DFT results

Y2MgCu2 (space group P4/mbm) by r2SCAN => temperature derivative of thermal pressure in the a direction at 300 K 2.5 MPa/K, compressive thermal stress along b per unit temperature rise in a fixed cell at 300 K 2.5 MPa/K, ∂Pc/∂T at constant strain at 300 K 2.9 MPa/K
Y₃Al₂ (space group P4₂/mnm) by r2SCAN => temperature derivative of thermal pressure in the a direction at 300 K 2.1 MPa/K, compressive thermal stress along b per unit temperature rise in a fixed cell at 300 K 2.1 MPa/K, ∂Pc/∂T at constant strain at 300 K 1.9 MPa/K
L10 FeNi (space group P4/mmm) by r2SCAN => temperature derivative of thermal pressure in the a direction at 300 K 8.1 MPa/K, compressive thermal stress along b per unit temperature rise in a fixed cell at 300 K 8.1 MPa/K, ∂Pc/∂T at constant strain at 300 K 5.6 MPa/K
SrGd2O4 (space group Pnma) by r2SCAN => temperature derivative of thermal pressure in the a direction at 300 K 3.5 MPa/K, compressive thermal stress along b per unit temperature rise in a fixed cell at 300 K 4.1 MPa/K, ∂Pc/∂T at constant strain at 300 K 3.2 MPa/K
epsilon-Cu₃Sn (space group Pmmn) by r2SCAN => temperature derivative of thermal pressure in the a direction at 300 K 7.2 MPa/K, compressive thermal stress along b per unit temperature rise in a fixed cell at 300 K 7.4 MPa/K, ∂Pc/∂T at constant strain at 300 K 6.4 MPa/K